DFT results

Within PET-OMAD-S (machine-learned potential), In₃GaNAs₃ (Pmm2, #25) is found to have a unit cell volume (Z = 1) of 185.5 Å³.
MnAs₂F₁₂ (P1̄, #2) was studied in LDA+U, where its volume of the unit cell equals 171.5 Å³ and its number of atoms in the cell equals 15.